When ScRu3Ga4 [Pmma] is calculated with r²SCAN, the formation energy is -0.4 eV/atom.
When Pt₅YAs [#123] is calculated with HSE (remark: doubtful: it includes the strain energy of another functional's geometry), the formation energy is -0.9 eV/atom.
When Co₂₁Re₂B₆ [#225] is calculated with r²SCAN, the formation energy is -0.1 eV/atom.
We ran r²SCAN on aluminate sodalite Al₆Sr₄O₁₂Se and found that its formation energy is -3.2 eV/atom.
When Cd₃NaRbS₄ [#8] is calculated with r²SCAN+rVV10, the formation energy is -1.0 eV/atom.
We ran BEEF-vdW on Ga₃AlTeSeS₂ [#1] (P1 ordered phase, 0% dissimilar pairs) (remark: doubtful: it includes the strain energy of another functional's geometry) and found that its formation energy is -0.6 eV/atom.
When Cd₃Hg [#221] is calculated with r²SCAN, the formation energy is 0.0 eV/atom. As measured, Cd3Hg (phase not stated) has a formation enthalpy of -0.74 kcal/mol.
When Ti₃HfTl₈O₂₀ [#6] is calculated with HSE, the formation energy is -1.6 eV/atom.
When TiRu5 [Cmmm] is calculated with GGA-PBEsol, the formation energy is -0.1 eV/atom.
We ran r²SCAN+U on MnSnO4 [I41md] and found that its formation energy is -1.8 eV/atom.
We ran HSE06+D3 on MnP-type NiSi [Pnma] and found that its formation energy is -0.6 eV/atom. In the lab, it shows a formation enthalpy of -85.3 kJ/mol, or -0.442 eV/atom (298 K).
We ran r²SCAN on Pd₃EuB [#221] and found that its formation energy is -0.5 eV/atom.
When TcNd₆O₁₂ [#148] is calculated with r²SCAN, the formation energy is -3.2 eV/atom.
When PaOCl [R-3m] is calculated with r²SCAN+rVV10, the formation energy is -2.9 eV/atom.
When Mn₂TaB [#63] is calculated with MACE-MPA-0 (machine-learned potential), the formation energy is -0.5 eV/atom.
We ran r²SCAN on AuSc4TeSe2 [P2/m] and found that its formation energy is -1.4 eV/atom.